Within HSE, monoclinic KSeO$_{2}$F (space group P2$_{1}$/m) (+0.8% strain applied along the [100] axis) is found to have a wavenumber of the lowest-lying optical phonon at the Brillouin zone centre (negative if imaginary) of 43.98 cm⁻¹. orthorhombic indium gallium aluminum nitride InGa$_{3}$Al$_{2}$N$_{6}$ (space group C222) was studied in GGA-PBEsol, where its wavenumber of the lowest-lying optical phonon at the Brillouin zone centre (negative if imaginary) equals 144.6 cm⁻¹, its ε$_{∞}$ (isotropic average) equals 5.805 and its isotropically averaged refractive index n(λ → ∞) equals 2.409. NbNi5 (space group F-43m) (at 6 GPa) was studied in PET-OMat-S (machine-learned potential), where its wavenumber of the lowest-lying optical phonon at the Brillouin zone centre (negative if imaginary) equals 79.13 cm⁻¹. HfO2 (space group P42/nmc) (+2% uniaxial strain along [110], other dimensions held) was studied in GGA-PBEsol, where its wavenumber of the lowest-lying optical phonon at the Brillouin zone centre (negative if imaginary) equals 27.07 cm⁻¹, its ε$_{∞}$ (isotropic average) equals 5.182 and its isotropically averaged refractive index n(λ → ∞) equals 2.276. Experiment gives unstrained HfO2 (phase not stated) an electronic permittivity of 4 (refractive index squared) and a refractive index of 2.08 (at 480 nm).